Computed values

## CdHg2ZnTe4 (Pm)
r2SCAN meta-GGA results
mean distance from Cd to its 4 nearest neighbours: 2.817 Å
mean distance from Hg to its 4 nearest neighbours: 2.844 Å